Computed values

Crystal, Space group, System, Theory, Remark, Result
Al3 Gd1 Pd2, P6/mmm, -, r2SCAN meta-GGA, -, formation energy from the elements -0.88 eV atom⁻¹
Cr2 Fe1 Rh9, P4/mmm, -, r2SCAN meta-GGA, -, formation energy from the elements -0.14 eV atom⁻¹
Ag1 Gd3 S7 Sn1, P6_3, -, r2SCAN meta-GGA, -, magnetic moment 0.58 μB per atom
Se1 Te1 Zr1, P3m1, -, HSE06 hybrid DFT, -, electronic density of states near the Fermi level (within about 0.2 eV) 0.137 states/eV per atom
B6 Fe20 Mg3(110) surface, Fm-3m, -, r2SCAN meta-GGA, -, γ_surf 2.36 J/m^2
NbRu2, P-6m2, -, PET-OMAD-S (machine-learned potential), -, lowest Γ-point phonon frequency excluding acoustic modes (imaginary reported as negative) 43.01 1/cm
Ga1 Y1 Zr1, P4/nmm, -, r2SCAN meta-GGA, -, density of states at the Fermi energy 0.75 per eV per atom
Cu3 Ge1, Pm-3m, -, r2SCAN meta-GGA, -, Cu-3d N(EF) per eV per Cu atom 0.11; Ge-4s N(EF) per eV per Ge atom 0.092; Ge-4p N(EF) per eV per Ge atom 0.49
Ga1 Hf4 Se8, R-3m, -, r2SCAN+rVV10, -, "width of the hyperbolic frequency range 0.55 eV; mean ε2 over 800–2500 nm (interband only, no Drude term) 1.4"
Pd2 Pt1 Sr2, Immm, -, r2SCAN meta-GGA, -, G 28.4 GPa; E 75.7 GPa; Poisson ratio 0.33; density 8.38 g/cm^3; bulk modulus 73.4 GPa; A^U 1.4
Al4 Fe1 Ge2 Y2, I4/mmm, -, r2SCAN + SOC, -, magnetocrystalline anisotropy K 0.029 MJ/m³
Au9 Cu1 Mn2, P4/mmm, -, r2SCAN meta-GGA, -, Vzz(Mn) 0.08 ×10²¹ V/m²; abs(CQ) for Mn 0.624 MHz; highest Mn NQR frequency 0.186 MHz
tetragonal TlS, I4/mcm, holes, HSE06 + SOC, -, 600 K Seebeck coefficient when doped to 1e+18 carriers per cubic centimeter 500 uV/K; 600 K Seebeck coefficient when doped to 1e+19 carriers per cubic centimeter 304 uV/K; 600 K Seebeck coefficient when doped to 1e+20 carriers per cubic centimeter 128 uV/K
Mn5 O10 Si2, P2_1/c, -, r2SCAN+U, -, magnetic moment 0.00 μB per atom
Sc3Br2ClI6, Cm, -, HSE06+D3(BJ), -, K0 10 GPa
Bi1 La1 Y1, Fmmm, -, HISS, -, calculated band gap Eg 0.00 eV
F8 Li2 O1 Se1 Ta2, P4/n, -, r2SCANh, -, calculated direct band gap 4.03 eV; density 4.66 g/cm^3
BeHgZnCdS4, Cm, -, PET-OMAD-S (machine-learned potential), -, atomic volume 20.3 Å³ per atom
As2 Cs1 Sb2 Sr1, Pm, -, MACE-MPA-0 (machine-learned potential), -, lowest Γ-point phonon frequency excluding acoustic modes (imaginary reported as negative) 30.41 1/cm
tellurite (TeO2), -, Li_i defect, r2SCAN+rVV10 with HSE06 band edges, further charges may be stable, ε(+/0) − Ev 2.95 eV; donor ionization energy (+/0) 0.34 eV
Zr2GaC, R-3m, -, r2SCAN meta-GGA, -, C 2p electron count per atom (filled states) 3.3; centre of gravity of the occupied C 2p states with respect to the Fermi energy -3.19 eV
hexagonal perovskite NaBa3Ru2O9, -, -, r2SCAN meta-GGA, -, Ba-5d N(EF) per eV per Ba atom 0.053; Ru-4d N(EF) per eV per Ru atom 0.90; O-2p N(EF) per eV per O atom 0.27
Bi2 O2 Sr5, P4/mmm, -, HSE06 hybrid DFT, -, atomic volume 28.9 Å³ per atom
Br5 Cs3 Zn1, I4/mcm, -, r2SCAN+rVV10, without LO-TO splitting, highest optical phonon frequency at Γ 220 1/cm